{"compound": "Cu2SnTeSe2", "space_group": "Cmc21", "method": "HSE06+D3", "volume of the unit cell [Å³]": 575.8, "number of formula units Z": 4}
{"compound": "AtCl3", "space_group": "Cmc21", "method": "rev-vdW-DF2", "volume of the unit cell (16 atoms) [Å³]": 494.7}
{"compound": "Ni2In", "space_group": "Fd-3m", "method": "HSE06", "volume of the unit cell (Z = 8) [Å³]": 326.5, "volume per atom [Å³]": 13.61}
{"compound": "Cu10AlIn", "space_group": "P-62m", "method": "SCAN+rVV10", "volume of the unit cell [Å³]": 145.7, "number of formula units Z": 1}